{"compound": "Pb2Cd3SeTe4", "space_group": "I4mm", "method": "SevenNet-0 (machine-learned potential)", "unit cell volume (20 atoms) [Å³]": 615.0}
{"compound": "CmTiMoO6", "space_group": "Pna21", "method": "r²SCAN+U", "unit cell volume [Å³]": 435.6, "number of atoms in the cell": 36}
{"compound": "Nb2O5", "space_group": "Pmmn", "method": "LDA", "cell volume V (Z = 2) [Å³]": 190.7}
{"compound": "TiNbC2", "space_group": "P4/mmm", "method": "r2SCAN", "unit cell volume [Å³]": 42.92, "number of atoms in the cell": 4}
{"compound": "NaScSnO4", "space_group": "Pmc2_1", "method": "LDA", "conventional cell volume [Å³]": 322.0, "number of formula units Z": 4}
{"compound": "PbTiAlSnO6", "space_group": "Pm", "method": "BLYP", "cell volume V (10 atoms) [Å³]": 140.4, "volume per atom [Å³]": 14.04}
{"compound": "Ti4AlC2O", "space_group": "P-6m2", "method": "MACE-MPA-0 (machine-learned potential)", "conventional cell volume [Å³]": 95.46, "number of formula units Z": 1}
{"compound": "Zn2TeSe", "space_group": "R3m", "method": "r²SCAN+rVV10", "cell volume (hexagonal axes) [Å³]": 303.0, "number of formula units Z": 3, "volume per atom [Å³]": 25.25}
{"compound": "IrTi4Al5", "space_group": "P4/mmm", "method": "r2SCAN", "unit cell volume [Å³]": 156.6, "number of atoms in the cell": 10}
{"compound": "TaNbRh2In", "space_group": "Cmcm", "method": "PBEsol", "conventional cell volume (Z = 4) [Å³]": 331.3}
{"compound": "BiSbS", "space_group": "P3m1", "method": "r²SCAN+rVV10", "cell volume V (Z = 3) [Å³]": 261.0}
{"compound": "InGa2AlP4", "space_group": "I-4", "method": "HSE06", "volume of the unit cell [Å³]": 344.8, "number of formula units Z": 2}
{"compound": "SrCdC2N4", "space_group": "Cmcm", "method": "PBEsol", "unit cell volume [Å³]": 507.1, "number of atoms in the cell": 32}
{"compound": "RhTeBr", "space_group": "P3m1", "method": "vdW-DF", "volume of the unit cell (3 atoms) [Å³]": 84.94}
{"compound": "Co2PBr", "space_group": "R3m", "method": "SevenNet-l3i5 (machine-learned potential)", "unit cell volume (hexagonal axes, 12 atoms) [Å³]": 194.0, "volume per atom [Å³]": 16.16}
{"compound": "Sn7Si", "space_group": "P3m1", "method": "PBE", "conventional cell volume [Å³]": 275.8, "number of formula units Z": 1}